Computed values

When orthorhombic MgRh5Al6 (Immm, no. 71) is calculated with r2SCAN meta-GGA, the C44 is 116 GPa, the C55 is 46.5 GPa and the C66 is 118 GPa.
We ran r2SCAN meta-GGA on triclinic BaCu(SO4)2 (P-1, no. 2) and found that its C45 is 2.7 GPa, its C46 is -1.5 GPa and its C56 is -11.4 GPa.